Within r2SCAN meta-GGA, YCuSb₂ [P4/nmm] is found to have an rms displacement of Y along c at 298 K of 0.099 Å, a square root of the mean-square displacement (MSD) of Y along an axis normal to c at 298 K of 0.090 Å, an rms displacement of Cu along c at 298 K of 0.114 Å, a square root of the mean-square displacement (MSD) of Cu along an axis normal to c at 298 K of 0.155 Å, an rms displacement of Sb along c at 298 K of 0.114 Å and a square root of the mean-square displacement (MSD) of Sb along an axis normal to c at 298 K of 0.085 Å. Sr₂CuCl₆ [P2₁/c] was studied in r2SCAN+rVV10, where its rms vibrational amplitude of Cl in the a direction at 298 K equals 0.137 Å, its RMS atomic displacement (Cl, b axis, 298 K) equals 0.135 Å and its rms displacement of Cl along c at 298 K equals 0.125 Å. ordered Mg₀.₅Cd₀.₅Te [I4̄2d] was studied in r2SCAN+rVV10, where its rms displacement of Mg along c at 298 K equals 0.142 Å, its square root of the mean-square displacement (MSD) of Mg along an axis normal to c at 298 K equals 0.143 Å, its rms displacement of Cd along c at 298 K equals 0.151 Å, its square root of the mean-square displacement (MSD) of Cd along an axis normal to c at 298 K equals 0.153 Å, its rms displacement of Te along c at 298 K equals 0.130 Å and its square root of the mean-square displacement (MSD) of Te along an axis normal to c at 298 K equals 0.131 Å. CuGeS3 [P21/m] was studied in r2SCAN+rVV10, where its rms vibrational amplitude of S in the a direction at 298 K equals 0.116 Å, its RMS atomic displacement (S, b axis, 298 K) equals 0.103 Å and its rms displacement of S along c at 298 K equals 0.144 Å. YCrS₃ [Pnma] was studied in r2SCAN meta-GGA, where its rms vibrational amplitude of Y in the a direction at 298 K equals 0.076 Å, its RMS atomic displacement (Y, b axis, 298 K) equals 0.099 Å, its rms displacement of Y along c at 298 K equals 0.093 Å, its rms vibrational amplitude of Cr in the a direction at 298 K equals 0.074 Å, its RMS atomic displacement (Cr, b axis, 298 K) equals 0.075 Å and its rms displacement of Cr along c at 298 K equals 0.077 Å. Mo5B3 [I4/mcm] was studied in r2SCAN meta-GGA, where its rms displacement of Mo along c at 298 K equals 0.052 Å, its square root of the mean-square displacement (MSD) of Mo along an axis normal to c at 298 K equals 0.050 Å, its rms displacement of B along c at 298 K equals 0.073 Å and its square root of the mean-square displacement (MSD) of B along an axis normal to c at 298 K equals 0.066 Å. Within r2SCAN+U, tavorite LiNi(SO₄)F is found to have an rms vibrational amplitude of Li in the a direction at 298 K of 0.110 Å, an RMS atomic displacement (Li, b axis, 298 K) of 0.121 Å, an rms displacement of Li along c at 298 K of 0.171 Å, an rms vibrational amplitude of Ni in the a direction at 298 K of 0.082 Å, an RMS atomic displacement (Ni, b axis, 298 K) of 0.081 Å and an rms displacement of Ni along c at 298 K of 0.085 Å. Within r2SCAN meta-GGA, PbZrS₃ [Pnma] is found to have an rms vibrational amplitude of S in the a direction at 298 K of 0.129 Å, an RMS atomic displacement (S, b axis, 298 K) of 0.096 Å and an rms displacement of S along c at 298 K of 0.105 Å. Rb₂Mn₃S₄ [Ibam] was studied in r2SCAN+rVV10, where its rms vibrational amplitude of Rb in the a direction at 298 K equals 0.145 Å, its RMS atomic displacement (Rb, b axis, 298 K) equals 0.136 Å, its rms displacement of Rb along c at 298 K equals 0.136 Å, its rms vibrational amplitude of Mn in the a direction at 298 K equals 0.106 Å, its RMS atomic displacement (Mn, b axis, 298 K) equals 0.108 Å and its rms displacement of Mn along c at 298 K equals 0.115 Å. Within r2SCAN+U, KNiGa₂(PO₄)₃·2H₂O [C2/c] is found to have an rms vibrational amplitude of Ga in the a direction at 298 K of 0.076 Å, an RMS atomic displacement (Ga, b axis, 298 K) of 0.071 Å, an rms displacement of Ga along c at 298 K of 0.072 Å, an rms vibrational amplitude of H in the a direction at 298 K of 0.187 Å, an RMS atomic displacement (H, b axis, 298 K) of 0.160 Å and an rms displacement of H along c at 298 K of 0.180 Å. Within r2SCAN meta-GGA, BaAl(BO₃)F₂ [P6₃/m] is found to have an rms displacement of O along c at 298 K of 0.117 Å, a square root of the mean-square displacement (MSD) of O along an axis normal to c at 298 K of 0.076 Å, an rms displacement of F along c at 298 K of 0.088 Å and a square root of the mean-square displacement (MSD) of F along an axis normal to c at 298 K of 0.120 Å. Sr₂TiO₃F₂ [P4/nmm] was studied in r2SCAN meta-GGA, where its rms displacement of F along c at 298 K equals 0.107 Å and its square root of the mean-square displacement (MSD) of F along an axis normal to c at 298 K equals 0.119 Å. BaHfN₂ [P4/nmm] was studied in r2SCAN meta-GGA, where its rms displacement of Ba along c at 298 K equals 0.091 Å, its square root of the mean-square displacement (MSD) of Ba along an axis normal to c at 298 K equals 0.094 Å, its rms displacement of Hf along c at 298 K equals 0.063 Å, its square root of the mean-square displacement (MSD) of Hf along an axis normal to c at 298 K equals 0.059 Å, its rms displacement of N along c at 298 K equals 0.093 Å and its square root of the mean-square displacement (MSD) of N along an axis normal to c at 298 K equals 0.090 Å. Within r2SCAN+rVV10, RbBi₃S₅ [Pnma] is found to have an rms vibrational amplitude of Rb in the a direction at 298 K of 0.142 Å, an RMS atomic displacement (Rb, b axis, 298 K) of 0.158 Å, an rms displacement of Rb along c at 298 K of 0.237 Å, an rms vibrational amplitude of Bi in the a direction at 298 K of 0.128 Å, an RMS atomic displacement (Bi, b axis, 298 K) of 0.110 Å and an rms displacement of Bi along c at 298 K of 0.122 Å. Within r2SCAN meta-GGA, Gd₃MgAlS₇ [P6₃] is found to have an rms displacement of Gd along c at 298 K of 0.091 Å, a square root of the mean-square displacement (MSD) of Gd along an axis normal to c at 298 K of 0.090 Å, an rms displacement of Mg along c at 298 K of 0.085 Å, a square root of the mean-square displacement (MSD) of Mg along an axis normal to c at 298 K of 0.091 Å, an rms displacement of Al along c at 298 K of 0.076 Å and a square root of the mean-square displacement (MSD) of Al along an axis normal to c at 298 K of 0.092 Å. Within r2SCAN meta-GGA, Y2TeO6 [P21/c] is found to have an rms vibrational amplitude of Y in the a direction at 298 K of 0.068 Å, an RMS atomic displacement (Y, b axis, 298 K) of 0.066 Å, an rms displacement of Y along c at 298 K of 0.082 Å, an rms vibrational amplitude of Te in the a direction at 298 K of 0.059 Å, an RMS atomic displacement (Te, b axis, 298 K) of 0.062 Å and an rms displacement of Te along c at 298 K of 0.065 Å.